Compound  Space group  Theory  Result
NiCrTe₂  P3̄m1, #164  DFT-PBEsol  conventional cell volume 75.24 Å³; number of formula units Z 1
FeLiGe  F4̄3m, #216  DFT-r2SCAN  unit cell volume (12 atoms) 196.1 Å³
Mn₂PbSeTe₂  Imm2, #44  DFT-PBEsol  unit cell volume 390.2 Å³; number of atoms in the cell 12; volume per atom 32.52 Å³
RbSeS₂  P1, #1  r2SCAN+rVV10  unit cell volume 237.2 Å³; number of atoms in the cell 8
Zn₃Cu₂O₅  I4̄m2, #119  r2SCAN+U  volume of the unit cell (Z = 2) 228.8 Å³
AgYBaSSe₂  Cmcm, #63  PET-MAD-S 1.6+D3(BJ) (machine-learned potential)  unit cell volume (24 atoms) 614.1 Å³; volume per atom 25.59 Å³
ZrTe₄  P4/mcc, #124  r2SCAN+rVV10  cell volume V 315.1 Å³; number of formula units Z 2
Ga₅AlN₅P  P1, #1  DFT-r2SCAN  cell volume V (12 atoms) 150.6 Å³
Ta2CrIr  P4/mmm  DFT (LDA)  volume of the unit cell 58.93 Å³; number of formula units Z 1
SnBeZnSiN₄  I4̄, #82  DFT-r2SCAN  volume of the conventional unit cell (Z = 2) 169.8 Å³
RbK2Br3  P1  MS0  cell volume 462.7 Å³; number of formula units Z 2
AsOF  Cc, #9  PBEsol+D3(BJ)  unit cell volume (Z = 4) 174.9 Å³